DFT results

* (S₆)(As₄O₆) in R3̄m: HSE06+D3 calculated lowest direct bandgap 3.25 eV, ρ 3.21 g/cm3, E_compound − E_competing phases 40 meV atom⁻¹